| crystal | symmetry | functional | remark | highest infrared-active longitudinal optical mode frequency [1/cm] |
|---|---|---|---|---|
| yttrium bismuth nickel oxide YBi₂NiO₆ | R3 | r²SCAN+U and HSE06 | - | 565 |
| luzonite-type Ga₃InP₄ | P4̄3m | r2SCAN meta-GGA | - | 379 |
| gallium vanadium oxide Ga₂V₃O₈ | C2/c | r²SCAN+U and HSE06 | - | 805 |
| C3HO6Tb | Pnma | r²SCAN and r²SCAN+rVV10 | has imaginary modes | 3145 |
| brannerite-type MgV2O6 | C2/m | r2SCAN meta-GGA | - | 1014 |
| hafnium ruthenium antimonide Hf₂Ru₃Sb₂ | R3m | r2SCAN meta-GGA | - | 260 |
| SrGeV₂O₈ | C2/c | r2SCAN meta-GGA | - | 1021 |
| AlSiTe | R3̄m | r²SCAN and r²SCAN+rVV10 | - | 450 |
| silver copper oxide Ag₂Cu₂O₃ | I4₁/amd | r²SCAN and PBEsol+U | - | 652 |
| CsLi(NH2)2 | P6222 | r2SCAN meta-GGA | - | 3488 |
| lithium beryllium antimonide LiBeSb | P6₃mc | r2SCAN meta-GGA | - | 461 |
| yttrium rhenium oxide Y₃ReO₇ | C222₁ | r²SCAN and HSE06 | - | 813 |
| yttrium zirconium oxide YZr₄O₉ | P1 | r²SCAN and PBEsol+U | - | 677 |
| zinc manganese gallium selenide ZnMnGa₄Se₈ | C2 | r²SCAN+rVV10 and PBEsol+U | - | 272 |
| AgScTe2 | P-3m1 | r²SCAN and r²SCAN+rVV10 | - | 250 |
| KSbS₂ | C2/c | r²SCAN and r²SCAN+rVV10 | - | 346 |